compound, symmetry, case, method, remark, defect donor level below the conduction band edge [eV], depth ΔE of the deepest defect level from the closer of E_c and E_v [eV]
InGa2AlO6, "C2/c, #15", Be interstitial defect, a hydrogen-like model (on r2SCAN's band mass), a hydrogen-like estimate, 0.04, 0.15